r2SCAN+rVV10 gives WMoIrCo (Pmmm) a cell volume of 55.01 Å³, a number of atoms in the cell of 4 and a volume per atom of 13.75 Å³.
PET-OMAD-S (machine-learned potential) predicts that In3GaPAs3 (Pmm2) has a cell volume (8 atoms) of 208.7 Å³.
DFT (LDA) predicts that hexagonal Sc4SnN2Se (P-6m2, hexagonal) has a cell volume of 123.0 Å³ and a number of atoms in the cell of 8.
DFT (r2SCAN) predicts that triclinic NaSr4GdYAl(BO3)6 (P1, triclinic) has a cell volume (Z = 1) of 379.2 Å³.
r2SCAN+rVV10 gives cubic thallous iodide a cell volume (2 atoms) of 73.34 Å³.
DFT (r2SCAN) gives rhombohedral Al2Hf5N3 (R-3m, rhombohedral) a cell volume (hexagonal axes) of 443.7 Å³ and a number of formula units Z of 3.
r2SCANh gives cubic CdZn26S27 (F-43m, cubic) a cell volume (Z = 4) of 4272 Å³.
DFT (r2SCAN) gives ScCr2B4 (Immm) a cell volume of 131.5 Å³ and a number of atoms in the cell of 14.
DFT (r2SCAN) predicts that tetragonal RaMn2N2 (I4/m, tetragonal) has a cell volume of 403.8 Å³ and a number of atoms in the cell of 20.
DFT (PBEsol) gives tetragonal Mg2ZrTiO6 (P4mm, tetragonal) a cell volume of 131.3 Å³ and a number of atoms in the cell of 10.
DFT (PBEsol) gives Ta5NbN6 (P-62m) a cell volume of 134.3 Å³ and a number of atoms in the cell of 12.
hybrid DFT (HSE06) gives orthorhombic zirconium diphosphate (ZrP2O7) (Pnnm, orthorhombic) a cell volume of 312.0 Å³ and a number of atoms in the cell of 20.
DFT (LDA) gives monoclinic MnSbSe2I (C2/m, monoclinic) a cell volume (Z = 4) of 506.6 Å³.
DFT (PBEsol) predicts that hexagonal ordered Ta0.5Nb0.5N (P-6, hexagonal) has a cell volume (12 atoms) of 134.6 Å³.
DFT (PBE) predicts that tetragonal KLaIrO4 (I4mm, tetragonal) has a cell volume of 197.2 Å³ and a number of formula units Z of 2.
r2SCAN+rVV10 predicts that orthorhombic BaCu2Si (Pmmn, orthorhombic) has a cell volume (Z = 2) of 166.4 Å³ and a volume per atom of 20.80 Å³.
DFT (LDA) predicts that CdI2-type nickel dioxide has a cell volume (Z = 1) of 27.21 Å³ and a volume per atom of 9.070 Å³.
DFT (PBEsol) gives pyrochlore cadmium pyroniobate a cell volume of 1115 Å³ and a number of atoms in the cell of 88.
DFT (PBE) predicts that cubic Sc3In (Pm-3m, cubic) has a cell volume (Z = 1) of 93.08 Å³.
DFT (PBEsol) gives hexagonal HfNbP2 (P63mc, hexagonal) a cell volume (Z = 2) of 133.5 Å³.
DFT (PBE) predicts that β-cadmium diphosphide (P43212, tetragonal) has a cell volume of 572.1 Å³ and a number of atoms in the cell of 24.
DFT (r2SCAN) predicts that tetragonal Ba2LaCuTiO7 (I4mm, tetragonal) has a cell volume of 328.3 Å³, a number of formula units Z of 2 and a volume per atom of 13.68 Å³.
optB88-vdW predicts that tetragonal RbLi2CuS2 (I4/mmm, tetragonal) has a cell volume of 264.4 Å³ and a number of atoms in the cell of 12.
DFT (PBEsol) predicts that CsCl-type InLa (Pm-3m, cubic) has a cell volume of 59.11 Å³ and a number of formula units Z of 1.
hybrid DFT (HSE06) gives orthorhombic K3NbSe2Te2 (Fmm2, orthorhombic) a cell volume (32 atoms) of 1188 Å³.
DFT (r2SCAN) gives BaMg2P2 (P-3m1) a cell volume of 125.6 Å³ and a number of formula units Z of 1.
DFT (r2SCAN) gives trigonal PbGaF7 (P3121, trigonal) a cell volume (Z = 6) of 834.3 Å³ and a volume per atom of 15.45 Å³.
r2SCAN+rVV10 predicts that rhombohedral Au3WSbTe3 (R3m, rhombohedral) has a cell volume (hexagonal axes) of 695.0 Å³ and a number of formula units Z of 3.
PBE+U gives orthorhombic BaCrNiO4 (Pmmn, orthorhombic) a cell volume of 386.1 Å³, a number of formula units Z of 4 and a volume per atom of 13.79 Å³.
DFT (PBEsol) gives monoclinic In2AlGaP3As (Cm, monoclinic) a cell volume of 373.1 Å³ and a number of atoms in the cell of 16.
rev-vdW-DF2 predicts that Sn2SSe3 (Pc) has a cell volume of 305.8 Å³ and a number of formula units Z of 2.
DFT (r2SCAN) gives monoclinic KCoFeO4 (Cc, monoclinic) a cell volume (28 atoms) of 447.4 Å³ and a volume per atom of 15.98 Å³.